Simulation summary

r2SCAN run on ZrNi2Al5 (I4/mmm) finished: states at the Fermi level = 0.29 per eV per atom
TASK run on orthorhombic SrB₂Te₄ (Cccm) finished: mean electron mass = 0.39 electron masses
r2SCAN+rVV10 run on monoclinic rubidium cerium terbium sulfide Rb₃Ce₂TbS₆ (C2/m) finished: hole mass (along b) = 38 m_e, hole mass (along a) = 38 m_e
r2SCAN run on cubic Ba₂CmIrO₆ (Fm3̄m) finished: energy of formation = -2.5 eV per atom
r2SCAN run on tetragonal Hf₂Rh intermetallic (I4/mmm) finished: calculated band gap with spin-orbit coupling = 0.00 eV [lab value: Hf2Rh (Ti2Ni type, Fd-3m): band gap = 0 eV (a metal, no gap)]
r2SCAN run on monoclinic YPd₂Au₆ intermetallic (C2/m) finished: nearest neighbours (Au–Au) = 2.86 Å, nearest neighbours (Pd–Au) = 2.88 Å, nearest neighbours (Y–Pd) = 2.91 Å
r2SCAN run on orthorhombic SrI₂·H₂O (Pnma) finished: bulk modulus = 14 GPa
r2SCAN run on CsZnTlF4 (I4mm), +2% uniaxial strain along [001] finished: lowest optical phonon at the zone centre (negative if imaginary) = 35.17 cm⁻¹, mean electronic relative permittivity = 2.753, long-wavelength refractive index (mean over directions) = 1.659, birefringence (extraordinary less ordinary index) = -0.045
rVV10 run on monoclinic V₂O₅ (vanadium pentoxide) (P2₁/c), freestanding sheet, thickness 1 layer finished: cleavage energy = 0.4 J/m²
r2SCAN with spin–orbit coupling run on triclinic KVH₂Cl₈ (P1̄) finished: valence spin splitting = 0.00 meV, valence spin splitting coefficient α = 0.00 eV Å, conduction spin splitting = 0.00 meV, conduction spin splitting coefficient α = 0.00 eV Å
r2SCAN run on Zn3B7O13F (R3c) finished: mean Bader charge (Zn) = 1.44 e, mean Bader charge (B) = 2.44 e, mean Bader charge (O) = -1.58 e, mean Bader charge (F) = -0.79 e
r2SCAN run on monoclinic silver cadmium ruthenium oxide Ag₃Cd₂RuO₆ (C2/m) finished: calculated band gap = 0.7 eV
r2SCAN run on stannite Cu₂HgGeS₄, evaluated at temperature T = 300 K finished: cubic forces at classical thermal displacements percent of harmonic = 23, four phonon percent of heat carrying phonons scattering = 31, tunnelling percent of conductivity = 7
r2SCAN and r2SCAN+rVV10 run on LiGaBr3 (P21/m) finished: static permittivity = 9
r2SCAN run on monoclinic hafnium niobium carbide HfNb₅C₄(0 0 1) surface (C2/m), Nb termination above C and Nb finished: work function = 4.0 eV
r2SCAN run on ThOS (P4/nmm) finished: binding energy of a hydrogen-like donor = 14.9 meV, orbital radius of a hydrogen-like donor = 19.4 Å, static permittivity that screens a point charge = 24.6
r2SCAN run on monoclinic MnGa intermetallic (C2/m) finished: volume = 14 Å³ per atom
PBEsol+DMFT run on ScFePt2 (C2/m) finished: largest lasting moment of a d shell in the paramagnet = 2.585 μB, largest instantaneous moment of a d shell = 2.751 μB
r2SCAN run on Ca3Ni7Pt2 (R-3m) finished: plasma frequency = 3.16 eV, rms Fermi velocity = 3.10 ×10⁵ m/s, resistivity times mean free path = 17.3 ×10⁻¹⁶ Ω m², lowest plasma frequency = 2.94 eV, highest plasma frequency = 3.26 eV, resistivity times mean free path along best axis = 16.0 ×10⁻¹⁶ Ω m²
r2SCAN run on åkermanite-type Ba₂MnGe₂O₇ finished: energy of formation = -2.4 eV per atom
r2SCAN run on tetragonal Ti₄MnPd intermetallic (P4/mmm) finished: mean spins with what they induce (Mn) = 1.92 μB
r2SCAN with HSE06 band edges run on NaP (P212121), Na vacancy, site 4a at 0.16 0.33 0.78, in the growth that favours it most finished: formation energy with Fermi level at valence band top (charge 0) = 1.07 eV, formation energy with Fermi level at valence band top (charge -1) = 1.13 eV
PBE0 run on monoclinic ZrO2 (P21/c), F on O's site next to Sr on Zr's site (remark: the host may rearrange around F_O–Sr_Zr(+2); the host may rearrange around F_O–Sr_Zr(+1)) finished: transition level above valence band (+2/+1) = 0.82 eV
r2SCAN run on cubic HfMnFe₄ intermetallic (F4̄3m) finished: largest atomic moment = 3.61 μB, magnetisation = 1.67 T, size of the spin polarisation at Fermi level = 3 %, lead of parallel spins over the best other order = 131 meV per magnetic atom
r2SCAN run on tetragonal AgPbSeF (P4/nmm) finished: energy above hull = 4 meV/atom, cohesive energy = 3.45 eV/atom, density = 8.45 g/cm³, formation energy with spin-orbit coupling = -1.094 eV/atom
r2SCAN+rVV10 run on monoclinic C₄H₁₂Cl₂PdS₂ (P2₁/c) finished: electron mass (at 10° from the normal to the bc plane) = 0.88 m_e, electron mass (at 10° from c) = 4.6 m_e, electron mass (along b) = 11 m_e
r2SCAN run on orthorhombic V₅Ru₆Pd intermetallic (Immm) finished: energy of formation = -0.2 eV per atom
r2SCAN run on monoclinic calcium lanthanum iridium germanide CaLaIrGe₂ (C2/m) finished: electrons per atom (filled shells, Ge 4s) = 1.5, band centre from the Fermi level (filled shells, Ge 4s) = -8.60 eV, electrons per atom (filled shells, Ge 4p) = 3.0, band centre from the Fermi level (filled shells, Ge 4p) = -2.67 eV
r2SCAN+rVV10 run on tetragonal Cs₃SbBr₆ (P4₂/m) finished: nearest neighbours (Sb–Br) = 2.80 Å, nearest neighbours (Cs–Br) = 3.57 Å
r2SCAN run on tetragonal Al₃PAs₂ (I4̄m2), +0.8% (110) biaxial strain (remark: without LO-TO splitting) finished: top optical phonon = 432 cm⁻¹
r2SCAN run on rhombohedral LaAu₉Bi₂ intermetallic (R3̄m) finished: absorption of a small sphere in water (400 to 700 nm) = 14 μm²/μm³, absorption of a small sphere in water (700 to 1350 nm) = 4.9 μm²/μm³
r2SCAN with HSE06 band edges run on wolframite-type ScTaO4 (P2/c), interstitial Ta, in the growth that favours it most finished: formation energy with Fermi level at valence band top (charge -1) = 8.68 eV, formation energy with Fermi level at valence band top (charge -2) = 13.91 eV, formation energy with Fermi level at valence band top (charge -3) = 19.26 eV